Simulation summary

| Formula | Space group | Theory | Refractive index n along [100] at λ = 589 nm | RI at 589 nm (along b) | Refractive index n in the crystallographic c direction at λ = 589 nm |
|---|---|---|---|---|---|
| KBa₂NpS₅ | Immm, No. 71 | r2SCAN+rVV10 shifted to the HSE06 gap | 2.36 | 2.85 | 2.49 |
| Cd₄Te₃Se | Pmm2, No. 25 | r2SCAN+rVV10 shifted to the HSE06 gap | 2.88 | 2.91 | 2.92 |